Simulation summary

We ran MS2 on GaCuLaSr (space group No. 216) and found that its cell volume is 415.5 Å³ and its number of atoms in the cell is 16.

When PbZnLa (space group No. 194) is calculated with r2SCAN, the cell volume (12 atoms) is 326.0 Å³.